PBEsol run on CuPd2As (#225) finished: unit-cell volume = 224.7 Å³, number of formula units Z = 4